Formula & Space group & System & measured & Method & Remark & Result \\
\hline
Zr2AgAl & P4/mmm & - & - & PBEsol & - & softest optical mode frequency at q = 0 (negative if unstable) 113.3 1/cm; phonon-limited basal-plane resistivity at room temperature 22.21 μΩ-cm; phonon-limited resistivity along the c axis at room temperature 44.92 μΩ-cm; electron-phonon coupling parameter 0.479; mean free path of electrons at room temperature 4.994 nm \\
Ca2NbIrO6 & Fm-3m & - & - & SevenNet-l3i5 (machine-learned potential) & - & softest optical mode frequency at q = 0 (negative if unstable) -218.3 1/cm \\
CaAgZnSi2 & I-4m2 & - & - & HISS & - & softest optical mode frequency at q = 0 (negative if unstable) 96.40 1/cm \\
MoRh2Zn & I4/mmm & - & - & PBEsol & - & softest optical mode frequency at q = 0 (negative if unstable) 143.7 1/cm; phonon-limited basal-plane resistivity at room temperature 21.52 μΩ-cm; phonon-limited resistivity along the c axis at room temperature 24.57 μΩ-cm; electron-phonon coupling parameter 0.345; mean free path of electrons at room temperature 6.641 nm \\
BaRuAs2 & R-3m & - & - & SevenNet-0 (machine-learned potential) & doubtful: it relaxed to a cell whose proportions differ from the given one's by over 8% & softest optical mode frequency at q = 0 (negative if unstable) 56.15 1/cm \\
B8 barium oxide & - & +2.4% strain along [1-100], no Poisson relaxation & unstrained BaO (Fm-3m): refractive index 1.98 (at 589 nm, made by fusion); unstrained BaO (rocksalt, Fm-3m): electronic permittivity 3.83 & PBEsol & - & softest optical mode frequency at q = 0 (negative if unstable) 77.38 1/cm; relative permittivity ε_r (electronic contribution, averaged over directions) 4.625; zero-frequency electronic refractive index (directional average) 2.151 \\
ordered HfPTe0.5Se0.5 & Imm2 & - & - & BEEF-vdW & - & softest optical mode frequency at q = 0 (negative if unstable) 98.29 1/cm \\
BaPd2Ag4 & I4/mmm & - & - & PET-OMAD-S (machine-learned potential) & - & softest optical mode frequency at q = 0 (negative if unstable) 64.91 1/cm \\
L12 TiRh3 & - & - & - & PET-MAD-S 1.6 (machine-learned potential) & - & softest optical mode frequency at q = 0 (negative if unstable) 169.7 1/cm \\
BaCu2BP & I4mm & - & - & SevenNet-l3i5 (machine-learned potential) & - & softest optical mode frequency at q = 0 (negative if unstable) 52.97 1/cm \\
ordered Ba0.5Sr0.5Se0.5Te0.5 & R3m & - & - & WC & - & softest optical mode frequency at q = 0 (negative if unstable) 83.70 1/cm \\
Mg2SnPbS2Se2 & Cm & +1% uniaxial strain along [001] & - & r2SCAN & - & softest optical mode frequency at q = 0 (negative if unstable) 38.97 1/cm; relative permittivity ε_r (electronic contribution, averaged over directions) 8.938; zero-frequency electronic refractive index (directional average) 2.990 \\
Mg3SnTe4 & I-42m & - & - & PBEsol & - & softest optical mode frequency at q = 0 (negative if unstable) 32.50 1/cm \\
WSSe & P-6m2 & shear strain of +2.4% between the [1-100] and [0001] directions & - & r2SCAN+D3(BJ) & - & softest optical mode frequency at q = 0 (negative if unstable) 22.79 1/cm \\
YInGaAlP4 & Pm & - & - & r2SCAN & - & softest optical mode frequency at q = 0 (negative if unstable) 44.49 1/cm; relative permittivity ε_r (electronic contribution, averaged over directions) 8.821; zero-frequency electronic refractive index (directional average) 2.970 \\
CuNb2Sb3 & P-4m2 & - & - & PET-OMat-S (machine-learned potential) & - & softest optical mode frequency at q = 0 (negative if unstable) 92.06 1/cm \\
tungsten trioxide & P-421m & (001) in-plane biaxial strain of +1.5% & - & PBEsol & - & softest optical mode frequency at q = 0 (negative if unstable) 54.71 1/cm \\
PbF4 & I4/mmm & +1% biaxial strain in the (001) plane & - & rev-vdW-DF2 & - & softest optical mode frequency at q = 0 (negative if unstable) 107.8 1/cm \\
Ba3Mg3AsP2H3 & R3 & - & - & HISS & - & softest optical mode frequency at q = 0 (negative if unstable) 69.57 1/cm \\
Al7P2AsSb4 & R3m & - & - & r2SCAN & - & softest optical mode frequency at q = 0 (negative if unstable) 35.36 1/cm; lattice thermal conductivity (κ_xx + κ_yy + κ_zz)/3 at room temperature 29.04 W m⁻¹ K⁻¹; κ_lat ⊥ c at room temperature 32.45 W m⁻¹ K⁻¹; mean κ_lat of the monoisotopic crystal at room temperature 29.56 W m⁻¹ K⁻¹ \\
Ag2CuIn & Pmm2 & - & - & r2SCAN & doubtful: it relaxed to a cell whose proportions differ from the given one's by over 8% & softest optical mode frequency at q = 0 (negative if unstable) 84.47 1/cm \\
ZrNbW2N4 & Pmm2 & - & - & PBEsol & - & softest optical mode frequency at q = 0 (negative if unstable) 144.4 1/cm; electron-phonon coupling parameter 0.339; mean free path of electrons at room temperature 6.397 nm \\
ordered InP0.75Sb0.25 & Amm2 & (100) in-plane biaxial strain of +1.5% & - & GFN1-xTB (tight binding) & - & softest optical mode frequency at q = 0 (negative if unstable) -28.90 1/cm \\
cadmium cyanamide & R-3m & - & - & HSE06 & - & softest optical mode frequency at q = 0 (negative if unstable) 179.1 1/cm \\